r2SCAN run on orthorhombic GdCoC2 (space group Amm2, no. 38) finished: C11 = 226 GPa, C12 = 83.2 GPa, C13 = 100 GPa, C22 = 385 GPa, C23 = 163 GPa, C33 = 321 GPa
r2SCAN+U run on Ni5(PO4)4 (space group P-1) finished: average Bader volume of Ni = 9.0 Å³, average Bader volume of P = 2.8 Å³, average Bader volume of O = 14.2 Å³
r2SCAN run on La2Pd4AlSn (space group P-3m1) finished: absorptive part of the interband relative permittivity at 0.5 eV = 83, absorptive part of the interband relative permittivity at 0.75 eV = 36, absorptive part of the interband relative permittivity at 1 eV = 20, absorptive part of the interband relative permittivity at 1.25 eV = 11, absorptive part of the interband relative permittivity at 1.5 eV = 8.0, absorptive part of the interband relative permittivity at 2 eV = 8.0
r2SCAN with spin–orbit coupling run on L12 TaIr3 (space group Pm-3m, no. 221), negative charge carriers (e⁻) (remark: The undoped crystal's own electrons and holes change the coefficient by 10 μV/K or more up to 10²¹ per cm³ at 300 K, up to 10²¹ at 600 K and up to 10²¹ at 900 K, and the second set's often at heavier doping and lower temperature too. Those values hang on the overlap, and on giving electrons and holes the same relaxation time) finished: Seebeck coefficient α for a doping density of 1e+18/cm³ at 900 K = -2 uV/K, Seebeck coefficient α for a doping density of 1e+19/cm³ at 900 K = -2 uV/K, Seebeck coefficient α for a doping density of 1e+20/cm³ at 900 K = -2 uV/K, Seebeck coefficient α for a doping density of 1e+21/cm³ at 900 K = -2 uV/K
r2SCAN run on monoclinic Ca2Ag3Ge2 (space group C2/m, no. 12) finished: ħω_p (intraband, unscreened) = 3.48 eV, minimum unscreened ħω_p over polarizations = 2.35 eV, lowest plasmon frequency = 11.98 eV, plasmonic quality factor −ε1/ε2 at 633 nm = 0.13, solar absorptivity of the opaque material = 44 %, visible transmittance T_vis at a film thickness of 10 nm = 29 %
r2SCAN run on BiMgO(AsO4) (space group P-1) finished: E_hull = 0.0 meV/atom, E_coh per atom = 4.50 eV atom⁻¹, calculated density = 6.07 g/cc, DFT+SOC formation energy = -1.814 eV atom⁻¹
r2SCAN+rVV10 run on amorphous Si–C–N (59 at.% Si, 5 at.% C and 36 at.% N, 2.618 g/cm3) (remark: a learned potential made the glass; this method failed its lab check; its conductivities tend to be low) finished: kAF (T = 100 K) = 0.443 W/(m·K), kAF (T = 150 K) = 0.660 W/(m·K), kAF (T = 200 K) = 0.805 W/(m·K), kAF (T = 250 K) = 0.902 W/(m·K), kAF (T = 400 K) = 1.05 W/(m·K), kAF (T = 500 K) = 1.10 W/(m·K)
r2SCAN+U run on monoclinic Li2MoO3 (lithium molybdate(IV)) (space group C2/m, no. 12) finished: m*_DOS (electrons) = 1.6 m₀, conduction band effective density of states Nc at 300 K = 5.2e+19 cm⁻³, energy of the next same-spin conduction band above the lowest conduction band = 0.17 eV, mh = 4.8 m₀, hole DOS effective mass = 9.5 m₀, effective density of states in the valence band at 300 K = 7.4e+20 cm⁻³
r2SCAN+rVV10 run on monoclinic HfSnS4 (space group P2/m, no. 10) finished: per-axis rms displacement of Hf atoms from equilibrium at 0 K = 0.038 Å, per-axis rms displacement of Sn atoms from equilibrium at 0 K = 0.042 Å, per-axis rms displacement of S atoms from equilibrium at 0 K = 0.051 Å
MACE-MPA-0+D3(BJ) (machine-learned potential) run on In2Ga4Te3S3 (space group Cm), sheet, 1 layer finished: cleavage energy Ecl = 0.3 J/m^2
r2SCAN+rVV10 run on amorphous Ge0.44Sb0.14Te0.31Se0.11 (remark: a learned potential made the glass; this method failed its lab check; its conductivities tend to be low) finished: kAF (T = 600 K) = 0.168 W/(m·K)
HSE06 run on (100)-oriented orthorhombic Cu2ZnSnSe2S2 surface (space group Fmm2, no. 42), Cu2S2-terminated, with ZnSnSe2 beneath, from the bulk band edges finished: E_vac − E_VBM = 6.0 eV
r2SCAN run on SrCuScS3 (space group Cmcm), at 300 K finished: κL along a in a single 100 nm grain = 3.2 W/(m·K), grain-interior phonon thermal conductivity parallel to b at 100 nm grain size = 1.3 W/(m·K), intragranular κ_lat along the c axis (grain size 100 nm) = 1.8 W/(m·K)
r2SCAN run on tetragonal Cu3CoS4 (space group I-42m, no. 121) finished: electronic density of states at the Fermi level N(EF) = 0.75 per eV per atom
HSE06 run on Be2TeSe (space group I-42d), F on Te's site finished: ε(+1/-1) − Ev = 2.22 eV, Ec − ε(+1/-1) = 0.73 eV
r2SCAN+rVV10 and r2SCAN run on tetragonal NdTeCl (space group P4/nmm, no. 129) finished: Fröhlich α (electrons) = 0.944, electron-polaron binding energy Eb = 22 meV, conduction-band polaron mass = 0.45 m₀, hole Fröhlich coupling constant = 1.06, hole polaron binding energy = 25 meV, polaron-renormalised hole mass = 0.53 m₀